First-principles data

According to r²SCAN, V4Cr3Fe [P4/mmm] has a Vzz(V) of 0.23 ×10²¹ V/m², an EFG asymmetry parameter η at the V site of 0.98, an unsigned quadrupole coupling constant (QCC) of V of 0.290 MHz, a maximum vanadium nuclear quadrupole resonance (NQR) frequency of 0.056 MHz, a Vzz(Fe) of 0.22 ×10²¹ V/m² and an EFG asymmetry parameter η at the Fe site of 0.00.
At the r²SCAN level, Er2Au [Pnma] shows a PDOS(EF) of erbium 5d orbitals per eV per atom of Er of 0.90 and a PDOS(EF) of gold 5d orbitals per eV per atom of Au of 0.075.
According to r²SCAN, the (010) brannerite-type copper(II) metavanadate surface [C2/m] (outermost layer CuV2O6, subsurface CuV2O6, from the bulk band edges) has a CBM depth below vacuum of 5.90 eV.
At the r²SCAN level, Cr3Ir7 [Amm2] shows a ΔHf of -0.18 eV/atom.
According to r2SCAN-L, ZrPdAuIn [F-43m] (+1% biaxial strain in the (111) plane) has a N(E) within ~0.2 eV of EF of 0.457 states/eV per atom, a mean magnitude of the group velocity on the Fermi surface of 5.651 10⁵ m/s, a strain energy per atom of 2.550 meV atom⁻¹ and a ⟨σ∥⟩ (tension positive) of 2.226 GPa.
According to r2SCAN+rVV10, the Pb (111)–Ta2O5 (111) interface has an equilibrium interface separation deq of 2.43 Å.
At the r²SCAN level, alpha-LiAlSi2O6 shows a mean net atomic charge of Li from Bader analysis of 0.92 e, a mean net atomic charge of Al from Bader analysis of 2.61 e, a mean net atomic charge of Si from Bader analysis of 3.34 e and a mean net atomic charge of O from Bader analysis of -1.70 e.
According to r2SCAN+rVV10, Ra2PoF2 [I4/mmm] has an energy separation between the two highest valence bands of 0.00 eV.
At the r²SCAN level, the (10-11) CaZn2N2 surface [P-3m1] (outermost layer Zn, subsurface N) shows a surface energy per unit area of 0.94 J m-2.
At the r2SCAN+rVV10 level, Bi2SbTe [R-3m] shows an ωp,a of 8.33 eV, a plasma energy along the b direction of 8.33 eV, an ωp (E ∥ c) of 8.78 eV and a plasma frequency maximized over polarization directions of 8.78 eV.
At the r2SCAN+U level, Mn3Nb(PO4)6 [R3] shows a per-atom electron population of the occupied O(2p) states of 4.9 and an occupied O 2p band centre relative to EF of -2.93 eV.
At the HSE level, Mg3STe2 [Imm2] shows a lowest zone-center optical phonon frequency (negative if imaginary) of 56.36 cm-1.
According to r2SCAN+rVV10, LaMg (110) (Pm-3m) covered by Hf5Si3 (10-10) (P6_3/mcm) has an interfacial work of separation of 2.57 J m-2, a shortest interatomic distance across the interface of 2.74 Å and a V_CPD of 0.28 eV.
According to vdW-DF3-opt1, SrCaLa2Ag2Te6 [Pm] has a calculated smallest valence-to-conduction band gap at the same k-point of 0.952 eV.
At the r2SCAN+U level, o-lutetium manganite (at 300 K) shows an a-axis κph within one 100 nm crystallite of 2.8 W/(m·K), an intragranular κ_lat along the b axis (grain size 100 nm) of 3.9 W/(m·K) and a lattice contribution to the thermal conductivity along c within one grain of size 100 nm of 3.4 W/(m·K).
According to r2SCAN+DMFT at 600 K with a fixed double counting, FeGe [C2/m] (double counting: fixed, kelvin: 600) has a magnetic-ion contribution to the states at the poorer edge of the DMFT gap (0 if there is no gap or a wide band sets it) of 0.00 %.